{"compound": "V4Ti2Ge3C4", "space_group": "P-6m2, #187", "method": "r2SCAN meta-GGA", "unit cell volume (Z = 1) [Å³]": 153.5, "volume per atom [Å³]": 11.81}
{"compound": "SnHgSTe", "space_group": "I-4m2, #119", "method": "r²SCAN+rVV10", "unit cell volume (Z = 4) [Å³]": 416.3}